Computed values

Calculations on monoclinic Ba$_8$SrGa$_2$ (space group C2/m) with DFT-r2SCAN yield a 46 component of the elastic stiffness tensor in Voigt notation of -1.9 GPa.